First-principles data

formula, symmetry, system, theory, remark, result
NiCo3O8, "R-3m, No. 166", at T = 600 K, r2SCAN+U+rVV10, -, a-axis phonon thermal conductivity κ_ph 87 W/(m·K); κ_lat (b axis) 87 W/(m·K); c-axis phonon thermal conductivity k_ph 2.9 W/(m·K)
TcRu3, Pmm2, (111) surface, r2SCAN meta-GGA, -, surface formation energy 3.2 J/m^2
C2/c Y2SiO5(20-1) on Im-3m Nb(110), -, -, r2SCAN+rVV10, this method missed its lab check, out-of-plane static permittivity of the film's bulk crystal 10.8; bulk high-frequency dielectric constant of the film material along the film normal 3.33
film of Hf3Te2(001) on V2O5(001), -, -, r2SCAN+rVV10, this method failed a lab check: work of separation, work of separation W_sep 0.62 J/m^2
BeCdSn2As4, "I-4, No. 82", n-type carriers, HSE06 with spin–orbit coupling, -, Seebeck coefficient at 900 K and a carrier concentration of 1e+18 cm⁻³ -456 μV K⁻¹; Seebeck coefficient at 900 K and a carrier concentration of 1e+19 cm⁻³ -290 μV K⁻¹; Seebeck coefficient at 900 K and a carrier concentration of 1e+20 cm⁻³ -158 μV K⁻¹
Rb2AgNp3O12, "R-3m, No. 166", -, r2SCAN meta-GGA, -, V/N 18 Å³/atom
Pd4AuB, "C2/c, No. 15", -, r2SCAN meta-GGA, -, bulk modulus K 171 GPa
MgFeSi2O6, "C2/c, No. 15", -, r2SCAN+U, -, calculated VBM–CBM gap 3.0 eV
β-TiBr3, -, -, r2SCAN+U+rVV10, -, basal-plane hole effective mass 14 mₑ; hole effective mass along c 1.0 mₑ
SrMg6Ga2, P4/mmm, -, HSE06 hybrid DFT, -, calculated VBM–CBM gap 0.0 eV
Cd4S3Se, "Pmm2, No. 25", -, r2SCAN meta-GGA, -, V/N 26 Å³/atom
DyInSe2, R-3m, -, r2SCAN meta-GGA, -, heat of formation -1.4 eV/atom